Calculated properties

r²SCAN+rVV10 run on NaInSe₂(011̄2) (R3̄m) with a Nb₃Te(110) (Pm3̄n) overlayer finished: shortest distance across = 2.64 Å, interface dipole = -1.53 eV
r²SCAN+U+rVV10 run on KCoIrCl₆ (C2) finished: volume = 25.5 Å³/atom
r²SCAN+rVV10 run on NaAu₂Sb₂ (C2/m) finished: states at the Fermi level per eV per atom of its element (Au 5d) = 0.085, states at the Fermi level per eV per atom of its element (Sb 5s) = 0.017, states at the Fermi level per eV per atom of its element (Sb 5p) = 0.36
r²SCAN+rVV10 run on Cmcm Sr2Ta2O7(010) on Fd-3m Si(100) finished: shortest distance across = 1.77 Å